We ran HSE06 with spin-orbit coupling on Cd<sub>3</sub>ZnGe<sub>2</sub>Si<sub>2</sub>As<sub>8</sub> in P-4, no. 81 (donors: 10, acceptors: 10, bias: 0.3) and found that its theoretical excess of its least direct gap over that gap is 0.00 eV and its density-of-states mass of the n side's electrons is 0.22 mₑ.